Computed values

Compound  Symmetry  Case  Method  Remark  Result
ZrSi2O6  C2/c, monoclinic  Al_{Zr}  HSE06  -  acceptor ionization energy (−1/0) 1.34 eV; trap depth E_c − E_t (−1/0) 5.45 eV
NaS2  I-42d, tetragonal  Br_{S}, 16e (0.03, 0.25, 0.3)  r2SCAN with HSE06 band edges  -  acceptor ionization energy (−1/0) 1.69 eV; trap depth E_c − E_t (−1/0) 1.41 eV
Zn2VN3  Cmc2_1, orthorhombic  H_{i}  r2SCAN with HSE06 band edges  -  trap level E_t − E_v (0/+1) 2.30 eV; donor ionization energy (0/+1) 0.04 eV
baddeleyite-type HfO2  -  Sc_{Hf}-Sc_{Hf}  PBE0  the host may rearrange around Sc_Hf–Sc_Hf(+1)  trap level E_t − E_v (0/+1) 0.85 eV
β-TaON  P21/c  Si on N's site  HSE06  -  trap level E_t − E_v (+2/+3) 2.47 eV; trap depth E_c − E_t (+2/+3) 0.69 eV
alpha-quartz SiO2  P3221  interstitial H  r2SCAN with HSE06 band edges  -  trap level E_t − E_v (−1/+1) 5.04 eV; trap depth E_c − E_t (−1/+1) 2.74 eV
ScNbO4  Pnc2, orthorhombic  Nb_{Sc}  HSE06  further charges may be stable  trap level E_t − E_v (+1/+2) 3.67 eV; trap depth E_c − E_t (+1/+2) 1.25 eV; trap level E_t − E_v (−1/+1) 4.32 eV; trap depth E_c − E_t (−1/+1) 0.60 eV; trap level E_t − E_v (−2/−1) 4.60 eV
h-BN  -  Mn_{B}  r2SCAN+rVV10 with HSE06 band edges  -  trap level E_t − E_v (0/+1) 2.19 eV; donor ionization energy (0/+1) 3.33 eV; acceptor ionization energy (−1/0) 3.53 eV; trap depth E_c − E_t (−1/0) 1.99 eV; trap level E_t − E_v (−2/−1) 5.34 eV; trap depth E_c − E_t (−2/−1) 0.17 eV
tetragonal BaMoO4  -  Cl_{O}  HSE06  -  trap level E_t − E_v (0/+1) 3.56 eV; donor ionization energy (0/+1) 2.02 eV
GaAlO3  R32  Si on Al's site  r2SCAN with HSE06 band edges  -  trap level E_t − E_v (0/+1) 5.99 eV; donor ionization energy (0/+1) 0.03 eV
LaAgOTe  P4/nmm, tetragonal  N_{O}  DD-RSH-CAM  -  acceptor ionization energy (−1/0) 0.03 eV; trap depth E_c − E_t (−1/0) 2.67 eV
Mg2Ti3O8  P63mc  O vacancy, site 6c at 0.16 0.84 0.27  HSE06  further charges may be stable  trap level E_t − E_v (+1/+2) 3.61 eV; trap depth E_c − E_t (+1/+2) 0.78 eV